Simulation summary

Within r2SCAN, Ca$_2$Cu$_4$AgGa$_3$ (P$\bar{4}$m2, #115) is found to have a L* value of 89, an a* of -2, a CIE b* of 8 and a colour coordinate C* (CIELAB) of 8.

BaCrWO$_6$ (C2, #5) was studied in HSE06, where its maximum magnitude of the atomic-sphere moment μ(Cr) equals 1.71 μB.